{"formula": "Sc3TiN4", "sg": "Cmmm", "xc": "r2SCAN", "volume of the unit cell [Å³]": 172.6, "number of atoms in the cell": 16, "volume per atom [Å³]": 10.79}
{"formula": "tetragonal InN₄Sc₃", "sg": "P4/mmm, no. 123", "xc": "LDA", "volume of the unit cell [Å³]": 90.48, "number of atoms in the cell": 8}
{"formula": "tetragonal Co₄Cu₃Si", "sg": "I4/mmm, no. 139", "xc": "PBEsol", "volume of the unit cell (16 atoms) [Å³]": 170.2}
{"formula": "rock-salt GeSe", "xc": "r2SCANh", "volume of the unit cell [Å³]": 177.4, "number of formula units Z": 4, "volume per atom [Å³]": 22.18}
{"formula": "orthorhombic O₄SbTa", "sg": "Cmc2₁, no. 36", "xc": "PET-OMAD-S (machine-learned potential)", "volume of the unit cell [Å³]": 327.2, "number of formula units Z": 4}
{"formula": "monoclinic Cl₄MoO₂W", "sg": "C2/m, no. 12", "xc": "r2SCAN+U+rVV10", "volume of the unit cell [Å³]": 321.8, "number of formula units Z": 2}
{"formula": "rhombohedral BaCaF₂", "sg": "R3̄m, no. 166", "xc": "LDA", "volume of the unit cell (hexagonal axes, 12 atoms) [Å³]": 288.3, "volume per atom [Å³]": 24.03}
{"formula": "hexagonal O₃PdSr", "sg": "P6₃22, no. 182", "xc": "SevenNet-0 (machine-learned potential)", "volume of the unit cell [Å³]": 157.5, "number of formula units Z": 2}
{"formula": "monoclinic O₂Ti", "sg": "C2/m, no. 12", "xc": "PET-OMAD-S (machine-learned potential)", "volume of the unit cell [Å³]": 208.4, "number of atoms in the cell": 18}
{"formula": "NaMgBO3", "sg": "C2/c", "xc": "PBE", "volume of the unit cell (Z = 4) [Å³]": 247.2, "volume per atom [Å³]": 10.30}
{"formula": "2H-I₂Pb", "sg": "P3̄m1, no. 164", "xc": "r2SCAN+rVV10", "volume of the unit cell [Å³]": 127.0, "number of formula units Z": 1, "volume per atom [Å³]": 42.34}
{"formula": "cubic AuCu₄Pd", "sg": "F4̄3m, no. 216", "xc": "LDA", "volume of the unit cell [Å³]": 296.4, "number of atoms in the cell": 24}
{"formula": "In6GaP7", "sg": "R3", "xc": "r2SCAN+rVV10", "volume of the unit cell (hexagonal axes, Z = 3) [Å³]": 1035}
{"formula": "orthorhombic Ag₅InMg₇", "sg": "Imm2, no. 44", "xc": "r2SCAN", "volume of the unit cell [Å³]": 521.0, "number of atoms in the cell": 26, "volume per atom [Å³]": 20.04}
{"formula": "trigonal As₂Ca₂Sr", "sg": "P3̄m1, no. 164", "xc": "SevenNet-l3i5 (machine-learned potential)", "volume of the unit cell [Å³]": 155.9, "number of formula units Z": 1}
{"formula": "orthorhombic As₂GeMg", "sg": "Pna2₁, no. 33", "xc": "PBEsol", "volume of the unit cell [Å³]": 395.4, "number of formula units Z": 4}
{"formula": "monoclinic Cl₂₀In₄Li₆Mg₅", "sg": "P2₁/c, no. 14", "xc": "r2SCAN+rVV10", "volume of the unit cell (Z = 2) [Å³]": 1490}
{"formula": "Na2PoI6", "sg": "P-31m", "xc": "r2SCAN+rVV10", "volume of the unit cell [Å³]": 354.0, "number of formula units Z": 1, "volume per atom [Å³]": 39.33}
{"formula": "tetragonal Ag₂BaS₄Si", "sg": "I4̄2m, no. 121", "xc": "r2SCAN+rVV10", "volume of the unit cell (16 atoms) [Å³]": 361.9}
{"formula": "rhombohedral O₂₄Ti₁₅Y", "sg": "R3̄, no. 148", "xc": "r2SCAN+U", "volume of the unit cell (hexagonal axes, Z = 3) [Å³]": 1351, "volume per atom [Å³]": 11.26}
{"formula": "Hf2Sn2Se5S", "sg": "Pmn21", "xc": "r2SCAN", "volume of the unit cell [Å³]": 553.2, "number of formula units Z": 2}
{"formula": "orthorhombic Ge₂Si₃Sn", "sg": "Imm2, no. 44", "xc": "PBE", "volume of the unit cell [Å³]": 288.2, "number of atoms in the cell": 12, "volume per atom [Å³]": 24.01}
{"formula": "FeRhPd", "sg": "I4mm", "xc": "r2SCAN", "volume of the unit cell (6 atoms) [Å³]": 83.88}
{"formula": "orthorhombic B₂CsNbO₆", "sg": "Pmn2₁, no. 31", "xc": "r2SCAN+rVV10", "volume of the unit cell [Å³]": 289.8, "number of formula units Z": 2}